Calculated properties

## Sn3SiGe4 (Cm), -1.5% uniaxial strain along [001]
r2SCAN results
mean atomic volume: 27 Å^3/atom